Calculated properties

r²SCAN run on Mg4Pd7Pt in P-1 finished: total DOS at the Fermi energy calculated with SOC = 0.42 per eV per atom
r2SCAN+rVV10 run on AuAlBr₅ in C2/c, monoclinic finished: total DOS at the Fermi energy calculated with SOC = 0.06 per eV per atom
r2SCAN+rVV10 run on PbSe₂ in I4/mcm, tetragonal finished: total DOS at the Fermi energy calculated with SOC = 0.02 per eV per atom
r²SCAN run on Pd₆BiSb in Pmma, orthorhombic finished: total DOS at the Fermi energy calculated with SOC = 0.53 per eV per atom
r²SCAN run on RhSnBi in F4̄3m, cubic finished: total DOS at the Fermi energy calculated with SOC = 0.45 per eV per atom
r²SCAN run on MnPd₂Au in Fm3̄m, cubic finished: total DOS at the Fermi energy calculated with SOC = 0.24 per eV per atom
r²SCAN run on LaIr₄Sn₆ in I4̄2m, tetragonal finished: total DOS at the Fermi energy calculated with SOC = 0.32 per eV per atom
r²SCAN run on IrAg₂Zn₈ in Immm, orthorhombic finished: total DOS at the Fermi energy calculated with SOC = 0.26 per eV per atom
r²SCAN run on LaNi₄Sn₆ in Fmm2, orthorhombic finished: total DOS at the Fermi energy calculated with SOC = 0.47 per eV per atom
r²SCAN run on TiTaPdCu in P4mm, tetragonal finished: total DOS at the Fermi energy calculated with SOC = 0.53 per eV per atom
r²SCAN run on YHf₄S₈ in R3̄m, rhombohedral finished: total DOS at the Fermi energy calculated with SOC = 0.29 per eV per atom, spin-orbit-corrected cohesive energy E_coh = 5.87 eV atom⁻¹
r2SCAN+rVV10 run on LaHfBi₃ in Pbcm, orthorhombic finished: total DOS at the Fermi energy calculated with SOC = 0.43 per eV per atom